- CsCrSe2 (space group R-3m), neutral missing selenium atom (VSe), 52-atom supercell: r²SCAN average outward relaxation of the first-neighbor shell around the defect 0.173 Å, maximum displacement of a host atom from its unrelaxed position 0.174 Å
- KInP (space group C2/m), neutral missing indium atom (VIn), 36-atom supercell: r²SCAN average outward relaxation of the first-neighbor shell around the defect 0.189 Å, maximum displacement of a host atom from its unrelaxed position 0.355 Å
- Sb8Te3 (space group C2/m), neutral Sb vacancy (site 2 of 4), 33-atom cell: r2SCAN+D3(BJ) average outward relaxation of the first-neighbor shell around the defect -0.015 Å, maximum displacement of a host atom from its unrelaxed position 0.148 Å
- NiCu2Al (space group Cm), neutral copper antisite on the nickel site (CuNi), 36-atom supercell: r²SCAN average outward relaxation of the first-neighbor shell around the defect 0.016 Å, maximum displacement of a host atom from its unrelaxed position 0.033 Å